First-principles data

Within AM05, Ag2 Co1 Cu3 Sn6 (P3m1, trigonal) is found to have a unit-cell volume (Z = 1) of 229.8 Å³.
stannite Cu2HgGeTe4 (I-42m, tetragonal) was studied in r2SCAN+rVV10, where its unit-cell volume (16 atoms) equals 450.7 Å³.
Within DFT-PBEsol, Ni2 Rh1 Sc1 (P4/mmm, tetragonal) is found to have a unit-cell volume of 52.09 Å³ and a number of atoms in the cell of 4.
Within r2SCAN+rVV10, RbUSeS (R3m) is found to have a unit-cell volume (hexagonal axes) of 360.1 Å³, a number of atoms in the cell of 12 and a volume per atom of 30.01 Å³.
Within PET-MAD-S 1.6 (machine-learned potential), matlockite-type SrFCl (P4/nmm, tetragonal) is found to have a unit-cell volume of 119.1 Å³ and a number of atoms in the cell of 6.
Cs2 I5 O1 Ta1 (I4mm, tetragonal) was studied in DFT-r2SCAN, where its unit-cell volume equals 784.4 Å³ and its number of atoms in the cell equals 18.
Within DFT-PBEsol, α-MoB is found to have a unit-cell volume (16 atoms) of 162.5 Å³.
Within r2SCAN+rVV10, Ni4 P3 Ti2 (Pnma, orthorhombic) is found to have a unit-cell volume (36 atoms) of 423.4 Å³ and a volume per atom of 11.76 Å³.
MoAg3 (Pmmm) was studied in r2SCAN+rVV10, where its unit-cell volume equals 66.01 Å³ and its number of atoms in the cell equals 4.
SrCuHfO4 (I4mm) was studied in DFT-PBEsol, where its unit-cell volume equals 170.0 Å³ and its number of formula units Z equals 2.
Within r2SCAN+SOC, Pt3 Zn1 (Fmmm, orthorhombic) is found to have a unit-cell volume of 237.9 Å³ and a number of atoms in the cell of 16.
W2MoSi6 (C2/m) was studied in DFT-PBE, where its unit-cell volume (18 atoms) equals 245.7 Å³.